Simulation summary

[Meep, on r2SCAN+rVV10 with the gap of HSE06] BaBS3 in P1: metalens zone efficiency at 532 nm = 44.8 %